| compound | theory | remark | result |
|---|---|---|---|
| HfC(100)/WSe₂(0001) interface | r2SCAN+rVV10 | this method failed a lab check: work of separation | interfacial work of separation 0.525 J/m² |
| SrSn(010)/Cu(100) interface, fit 4 | r2SCAN+rVV10 | - | interfacial work of separation 1.43 J/m²; shortest film–substrate distance 2.74 angstrom; V_CPD -2.42 eV |
| LaScO₃(100) with a Cr(110) overlayer | r2SCAN+rVV10 | this method failed a lab check: a work of adhesion's change between two substrates | interfacial work of separation 2.12 J/m²; min(W_sep, 2γ_metal) 2.12 J/m²; wetting angle θ 109 deg |
| TaSi₂(0001)/TiB₂(10-11) interface | r2SCAN+rVV10 | - | interfacial work of separation 3.97 J/m²; shortest film–substrate distance 2.12 angstrom; V_CPD -0.37 eV |
| Na₂Te(110)/Cu₂O(110) interface, fit 2 | r2SCAN+rVV10 | - | interfacial work of separation 0.993 J/m²; shortest film–substrate distance 2.28 angstrom; interface dipole barrier -1.44 eV |
| Cu(001) on HfSiO4(100) (zircon structure) | r2SCAN+rVV10 | this method failed a lab check: a work of adhesion's change between two substrates | interfacial work of separation 0.94 J/m²; min(W_sep, 2γ_metal) 0.94 J/m²; wetting angle θ 122 deg |
| F-43m GaAs(110) on P-4m2 AlGaAs2(112) [zincblende (110)], fit 2 | r2SCAN+rVV10 | - | interfacial work of separation 1.79 J/m²; shortest cross-interface distance d_min 2.45 angstrom; interface dipole potential step -0.01 eV |
| tetragonal BaTiO₃(100)/PbZrO₃(001) interface | r2SCAN+rVV10 | - | interfacial work of separation 2.53 J/m²; shortest film–substrate distance 2.11 angstrom; interface dipole barrier -2.26 eV |
| R3m InSe(0001) on P42/mnm MgF2(101) | r2SCAN+rVV10 | - | interfacial work of separation 0.22 J/m²; shortest film–substrate distance 2.97 angstrom; interface dipole barrier -0.33 eV |
| cubic CdS(111)A/Fe₂O₃(0001) interface | r2SCAN+rVV10 | - | interfacial work of separation 1.17 J/m²; shortest film–substrate distance 2.29 angstrom; interface dipole barrier 0.31 eV |
| Cmcm CaPtO3(010) on Fm-3m ZrO2(111) | r2SCAN+rVV10 | - | interfacial work of separation 1.59 J/m²; shortest film–substrate distance 2.05 angstrom; interface dipole barrier 1.92 eV |
| corundum-type Ga₂O₃(11−20) with an AgMg(110) overlayer | r2SCAN+rVV10 | this method failed its lab check | interfacial work of separation 1.69 J/m²; min(W_sep, 2γ_metal) 1.69 J/m²; wetting angle θ 56 deg |